- Al5In2As4P3 [R3m, rhombohedral]: HSE computed band gap E_g 1.58 eV
- Pt4MgSr [F-43m, cubic]: r²SCAN Sr 4d partial density of states at the Fermi level per eV per Sr atom 1.09, Pt 5d partial density of states at the Fermi level per eV per Pt atom 0.95
- cubic BP(110) with a hexagonal YCu5(11-21) overlayer: r²SCAN+rVV10 with HSE06 band edges (remark: this method failed a lab check: a barrier's change between two metals on one substrate) Φ_Bn 1.38 eV, Φ_Bp 0.566 eV
- YPt2O4 [I41/a]: r²SCAN magnetic moment 0.00 Bohr magnetons per atom
- SnFeMg14 [P-6m2, hexagonal]: r²SCAN V/N 21.6 A^3/atom
- Rh6MnMg5 [Cmmm, orthorhombic]: r²SCAN plasma frequency 4.18 eV, √⟨v_F²⟩ 4.56 ×10⁵ m/s, interconnect figure of merit ρλ 14.1 ×10⁻¹⁶ Ω m², ω_p,min 4.14 eV, ω_p,max 4.26 eV, ρλ product along the best axis 13.6 ×10⁻¹⁶ Ω m²
- BiIn2NiPd [P3m1, trigonal]: PET-OMat-S (machine-learned potential) lowest zone-center optical phonon frequency (negative if imaginary) 61.30 1/cm
- Ga2Cu2SO3 [Cm, monoclinic]: SevenNet-0 (machine-learned potential) lowest zone-center optical phonon frequency (negative if imaginary) 73.28 1/cm
- C10H15AuClOP [P-1, triclinic]: r²SCAN+rVV10 effective electron mass at 5° to the c direction 3.9 m_e, m_e* at 14° from [110] 9.3 m_e, m_e* at 14° from [1−10] 25 m_e
- CuLaBaTe2Se [Cmcm, orthorhombic]: r²SCAN+rVV10 elastic stiffness C11 77.3 GPa, elastic stiffness C12 32.2 GPa, elastic stiffness C13 21.8 GPa, elastic stiffness C22 62.0 GPa, elastic stiffness C23 31.2 GPa, elastic stiffness C33 90.8 GPa
- ZrPdTe3 [P21/m, monoclinic]: r²SCAN+rVV10 absorptive part of the interband relative permittivity at 0.5 eV 41, absorptive part of the interband relative permittivity at 0.75 eV 26, absorptive part of the interband relative permittivity at 1 eV 24, absorptive part of the interband relative permittivity at 1.25 eV 14, absorptive part of the interband relative permittivity at 1.5 eV 9.8, absorptive part of the interband relative permittivity at 2 eV 12
- HfV2O7 [Pa-3]: r²SCAN cohesive energy including spin-orbit coupling 6.43 eV per atom
- Ru5CoW2 [I4/mmm, tetragonal]: HSE formation enthalpy 0.08 eV per atom
- perovskite ScGdO3: r²SCAN thermal pressure slope ∂P_th/∂T along a at room temperature 4.0 MPa/K, thermal pressure coefficient along the b axis at room temperature 3.3 MPa/K, ∂P_c/∂T at constant strain at room temperature 4.7 MPa/K
- InMn2AgSe4 [I-42m, tetragonal]: HSE electronic contribution to the dielectric constant 6.07, index of refraction 2.46, double refraction 0.005, normal-incidence reflectance below the band gap 0.179, electronic polarisability 31.2 Å³ per formula unit
- CrAlPdO6 [P42nm, tetragonal]: r²SCAN G-modulus 116 GPa, elastic modulus (E) 301 GPa, Poisson's ratio ν 0.29, ρ 5.44 g/cm^3, K 238 GPa, elastic anisotropy index Aᵁ 2.0
- Mo2Se3S [P-6m2, hexagonal]: r²SCAN+rVV10 G-modulus 36 GPa, elastic modulus (E) 88 GPa
- ZrCuSiAs-type LaZnAsO [P4/nmm], Zr on La's site: r²SCAN with HSE06 band edges (remark: further charges may be stable) E(1+/0) - E_VBM 1.30 eV, donor ionization energy (1+/0) 0.01 eV
- HgI2 [P63/mmc]: HSE computed band gap E_g 1.44 eV; vs observed: HgI2 (phase not stated): band gap 2.13 eV (single crystal, red crystal)
- Rb3BAs2 [C2/c, monoclinic], (001) slab, outermost layer Rb, subsurface As, from the bulk band edges: HSE surface ionization potential (IP) 2.55 eV
- Y3Pd8Au [R3m]: r²SCAN n(Y 4d) per atom summed over filled states 1.9, band center ε_4d − E_F of occupied Y states -2.73 eV, n(Pd 4d) per atom summed over filled states 9.3, band center ε_4d − E_F of occupied Pd states -2.94 eV, n(Au 5d) per atom summed over filled states 9.7, band center ε_5d − E_F of occupied Au states -4.17 eV
- monazite-type CaSeO4 [P21/c], electrons: HSE06 + spin-orbit coupling Seebeck coefficient S at T = 600 K and doping concentration 1e+18 cm⁻³ -501 uV/K, Seebeck coefficient S at T = 600 K and doping concentration 1e+19 cm⁻³ -305 uV/K, Seebeck coefficient S at T = 600 K and doping concentration 1e+20 cm⁻³ -130 uV/K
- BiAuSr [I41md, tetragonal]: r²SCAN ρ 8.815 g/cm^3, mean nearest-neighbour (NN) spacing 3.031 angstrom, lattice parameter a 4.682 angstrom, c 16.96 angstrom, average of the 3 shortest interatomic distances from the Au site 2.766 angstrom
- CrIn2CsF6 [Pnnm, orthorhombic]: r²SCAN+U E_hull 56 meV atom⁻¹, ρ 4.41 g/cm^3
- SrZnAsO5H [P212121, orthorhombic]: r²SCAN n(As 4p) per atom summed over filled states 1.2, centre of gravity of the occupied As 4p states with respect to the top of the valence band -4.78 eV, n(O 2p) per atom summed over filled states 5.1, centre of gravity of the occupied O 2p states with respect to the top of the valence band -2.70 eV
- tetragonal Hf3Si2(100) covered by cubic Nb3Al2C(100): r²SCAN+rVV10 interface separation energy 4.69 J/m^2, minimum interfacial distance 2.21 angstrom, ΔΦ (Nb3Al2C relative to Hf3Si2) 0.77 eV
- PtCa3 [Cmcm, orthorhombic]: r²SCAN+rVV10 optical dielectric constant (real part, 633 nm) -7.9, imaginary part of the dielectric constant at a wavelength of 633 nm 9.0
- Mg2ZrTi, (110) film, about 8 Å thick, with Zn for the outermost Mg: GGA-PBEsol work function Φ 3.71 eV
- Sn7C3 [Cm, monoclinic]: GGA-PBEsol formation enthalpy 0.57 eV per atom
- Ir7Fe [Fm-3m, cubic]: Meep, on r²SCAN dense L/S contrast of the mask 92.7 %, mask's best-focus shift between two pitches 13.2 nm
- non-crystalline SiN1.333, Fe incorporated on the Si site: HSE (remark: this method failed its lab check in oxides; a learned potential made the glass; the carrier often lies away from the defect) site-to-site spread (1σ) of the (0/-1) transition level above the valence band maximum 0.08 eV, site-to-site spread (1σ) of the (-2/-3) transition level above the valence band maximum 0.14 eV
- amorphous Dy0.6Hf0.4O1.7 on GaN: r²SCAN with hybrid band edges (remark: a learned potential made the glass; 4f levels left out) valence-edge offset (barrier for holes) 1.255 eV